tetragonal TiPd2 (space group I4/mmm) (+1% [100] uniaxial strain) was studied in PET-OMAD-S (machine-learned potential), where its lowest optical phonon frequency at Γ (imaginary shown as negative) equals 139.4 cm-1.
Within DFT (PBEsol), monoclinic Sn6S5Se (space group C2/m) (same cell size and shape as Pb6S5Se) is found to have a lowest optical phonon frequency at Γ (imaginary shown as negative) of -79.97 cm-1.
Within DFT (PBEsol), tetragonal Co2TiSi2 (space group I4/mmm) is found to have a lowest optical phonon frequency at Γ (imaginary shown as negative) of 175.6 cm-1.
Within MACE-MPA-0 (machine-learned potential), orthorhombic CoNiPd (space group Imm2) is found to have a lowest optical phonon frequency at Γ (imaginary shown as negative) of 137.2 cm-1.
Within N12, trigonal B2NP (space group P3m1) is found to have a lowest optical phonon frequency at Γ (imaginary shown as negative) of 281.4 cm-1.
Within DFT (r2SCAN), rhombohedral MgSnSe2 (space group R-3m) is found to have a lowest optical phonon frequency at Γ (imaginary shown as negative) of 51.73 cm-1.
Within MACE-MPA-0 (machine-learned potential), C15 NbCr2 (space group Fd-3m) (+1% biaxial strain in the (001) plane) is found to have a lowest optical phonon frequency at Γ (imaginary shown as negative) of 142.6 cm-1.
Within vdW-DF-cx, orthorhombic SnH3Cl (space group Cmc2_1) (at 4 gigapascals) is found to have a lowest optical phonon frequency at Γ (imaginary shown as negative) of 27.00 cm-1.
orthorhombic Cr4N (space group Cmmm) (at 7.5 gigapascals) was studied in MACE-MPA-0 (machine-learned potential), where its lowest optical phonon frequency at Γ (imaginary shown as negative) equals 71.63 cm-1.
Within r2SCAN+rVV10, Hf2TiSe6 (space group C2/m) (remark: doubtful) is found to have a lowest optical phonon frequency at Γ (imaginary shown as negative) of -56.45 cm-1.
Within DFT (PBEsol), RuPtCoNi5 (space group P4/mmm) is found to have a lowest optical phonon frequency at Γ (imaginary shown as negative) of 112.9 cm-1.
Within hybrid DFT (HSE06), tetragonal Pd4Au3Al (space group I4/mmm) is found to have a lowest optical phonon frequency at Γ (imaginary shown as negative) of 86.19 cm-1.
Within DFT (r2SCAN), orthorhombic ordered CdS0.2Te0.8 (space group Imm2) is found to have a lowest optical phonon frequency at Γ (imaginary shown as negative) of 29.91 cm-1.
TiCoSi (space group P4/nmm) was studied in DFT (PBEsol), where its lowest optical phonon frequency at Γ (imaginary shown as negative) equals 170.1 cm-1.
rock-salt YN (space group Fm-3m) (+0.8% biaxial strain in the (110) plane) was studied in DFT (PBEsol), where its lowest optical phonon frequency at Γ (imaginary shown as negative) equals 158.6 cm-1.
orthorhombic TiAuZnAl (space group Pmmm) was studied in DFT (PBEsol), where its lowest optical phonon frequency at Γ (imaginary shown as negative) equals 96.66 cm-1.
Within DFT (PBEsol), orthorhombic Si4C3Ge (space group Pmm2) is found to have a lowest optical phonon frequency at Γ (imaginary shown as negative) of 136.9 cm-1.
Within DFT (r2SCAN), cubic Mg6GeO8 (space group Fm-3m) is found to have a lowest optical phonon frequency at Γ (imaginary shown as negative) of 211.4 cm-1, an average κL at 300 K of 15.35 W/(m·K) and an average κL at 300 K (isotopically pure) of 15.80 W/(m·K).
orthorhombic Na3ReO4 (space group Imm2) was studied in DFT (PBEsol), where its lowest optical phonon frequency at Γ (imaginary shown as negative) equals -90.33 cm-1, its average electronic part of the relative permittivity equals 3.314 and its zero-frequency electronic refractive index (directional average) equals 1.821.
cubic Ni2CuAl (space group Fm-3m) was studied in EAM (force field), where its lowest optical phonon frequency at Γ (imaginary shown as negative) equals 177.7 cm-1.
monoclinic SiO2 (space group C2) (under biaxial strain of -0.8% in the (010) plane) was studied in non-SCC DFTB (tight binding), where its lowest optical phonon frequency at Γ (imaginary shown as negative) equals 44.87 cm-1.
orthorhombic In3GaAl2Sb6 (space group Pmm2) was studied in SevenNet-0 (machine-learned potential), where its lowest optical phonon frequency at Γ (imaginary shown as negative) equals 32.04 cm-1.
Within DFT (r2SCAN), cubic TiCrNiAl (space group F-43m) (-2.4% [001] uniaxial strain) is found to have a lowest optical phonon frequency at Γ (imaginary shown as negative) of 143.0 cm-1.
Within hybrid DFT (HSE06), tetragonal Nb2VRh (space group P4/mmm) (under biaxial strain of +4.5% in the (001) plane) is found to have a lowest optical phonon frequency at Γ (imaginary shown as negative) of 49.62 cm-1.